Na₃VPt₄ (No. 217) | PBE | unit cell volume 281.1 Å³ | number of formula units Z 2
PtAlGe (No. 216) | AM05 | unit cell volume (Z = 4) 207.0 Å³